Calculated properties

1. rhombohedral CoO6Sc2Sn in R3: HSE06 theoretical VBM–CBM gap 4.16 eV